DFT results

Within r²SCAN+rVV10, rhombohedral Mg1 Sb2 Sn2 (R-3m, No. 166) is found to have a formation energy of -0.1 eV/atom.

rhombohedral Nd1 Rb1 S2 (R-3m, No. 166) was studied in r²SCAN+rVV10, where its formation energy equals -2.1 eV/atom.

Within DFT (r2SCAN), rhombohedral La12 Na1 O24 Sn2 V1 (R3, No. 146) is found to have a formation energy of -3.2 eV/atom.

Within DFT (r2SCAN), rhombohedral Al1 O6 Pt3 (R3m, No. 160) is found to have a formation energy of -1.1 eV/atom.

Within DFT (r2SCAN), monoclinic Au1 Ga1 V6 (C2/m, No. 12) is found to have a formation energy of -0.1 eV/atom.

orthorhombic As1 Cl1 Hg2 (Pmma, No. 51) was studied in r²SCAN+rVV10, where its formation energy equals -0.4 eV/atom.

Within DFT (r2SCAN), orthorhombic Ba3 Nb16 O23 (Cmmm, No. 65) is found to have a formation energy of -2.6 eV/atom.

As measured, MoO3 (molybdite, Pnma) has a formation enthalpy of -745.2 kJ/mol (298 K). beta-MoO3 (P21/c) was studied in r²SCAN+U, where its formation energy equals -1.9 eV/atom.